DFT-LDA gives silver indium gallium telluride (Ag2InGaTe4) in I-4 a volume of 30 Å³/atom.